First-principles data

ordered BeSnAs1.5P0.5 (#5) was studied in DFT-r2SCAN, where its m_h* (13° from c*) equals 0.23 mₑ, its hole effective mass along the b axis equals 0.33 mₑ and its m_h* (13° from a) equals 0.67 mₑ.
Within DFT-r2SCAN, AlGaMgS4 (#74) is found to have a hole effective mass along [100] of 0.30 mₑ, a hole effective mass along the c axis of 1.3 mₑ and a hole effective mass along the b axis of 11 mₑ.
Within r2SCAN+rVV10, C4H14Na2O9S4 (#7) is found to have a hole effective mass along the c axis of 6.8 mₑ.
Within DFT-r2SCAN, SrRuO4Cl (P-1) is found to have a hole mass m_h at 17° off the b-axis of 5.0 mₑ, an effective mass of holes at an angle of 22° to [1−11] of 8.6 mₑ and an effective mass of holes at 10° to the bc-plane normal of 28 mₑ.
Within r2SCAN+rVV10, ZrTeS4 (#10) is found to have an effective mass of holes at 6° to the bc-plane normal of 0.10 mₑ, a hole effective mass along the b axis of 0.83 mₑ and a hole band mass in a direction inclined at 6° to [001] of 1.2 mₑ.
Within r2SCAN+rVV10, NdTl2KI6 (#146) is found to have an in-plane (ab) hole effective mass of 1.2 mₑ and a hole effective mass along the c axis of 2.5 mₑ.
Within r2SCAN+U, Fe15Ge8O36 (#2) is found to have a hole effective mass along the b axis of 25 mₑ.
Li2PuO4 (Pnma) was studied in DFT-r2SCAN, where its hole effective mass along the b axis equals 2.5 mₑ and its hole effective mass along the c axis equals 2.7 mₑ.
Within r2SCAN+rVV10, PdNaKCl6 (#149) is found to have an in-plane (ab) hole effective mass of 8.0 mₑ and a hole effective mass along the c axis of 4.0 mₑ.
Within DFT-r2SCAN, Na2Se2O7 (#2) is found to have an effective mass of holes at an angle of 17° to [10−1] of 5.7 mₑ, an effective mass of holes at an angle of 2° to [111] of 9.8 mₑ and an effective mass of holes at an angle of 9° to [1−10] of 23 mₑ.
C14H9BrN2O2 (#4) was studied in r2SCAN+rVV10, where its hole effective mass along the b axis equals 2.3 mₑ and its hole band mass in a direction inclined at 18° to [001] equals 23 mₑ.
Within r2SCAN+rVV10, Hg2SiO4 (#70) is found to have a hole effective mass along [100] of 1.1 mₑ, a hole effective mass along the c axis of 2.2 mₑ and a hole effective mass along the b axis of 6.0 mₑ.
Within r2SCAN+rVV10, C16H12Cl2CoN8 (P-1) is found to have a hole effective mass along the b axis of 1.2 mₑ.
Within r2SCAN+rVV10, Tb2LaCs3Te6 (#12) is found to have a hole effective mass along [100] of 0.44 mₑ, a hole effective mass along the b axis of 0.45 mₑ and an effective mass of holes along c* of 2.8 mₑ.
Within r2SCAN+rVV10, RuHgKBr6 (#149) is found to have an in-plane (ab) hole effective mass of 4.5 mₑ and a hole effective mass along the c axis of 12 mₑ.
Within DFT-r2SCAN, VNaO2F2 (#4) is found to have a hole effective mass along the b axis of 0.79 mₑ and an effective mass of holes at an angle of 5° to [101] of 12 mₑ.